Q: What does r²SCAN give for NaLaTi2O6 (space group Pmn21)?
A: The hole self-trapping energy is 0.455 eV and the depth of the self-trapped hole's level is 1.29 eV.